Calculated properties

NaBrO2 (P2_1/c) was studied in r²SCAN, where its total spin moment equals 0.00 μB/formula unit.

MnSc2S2Se2 (P1) was studied in GGA-PBEsol (remark: another spin order may be lower), where its total spin moment equals 5.00 μB/formula unit.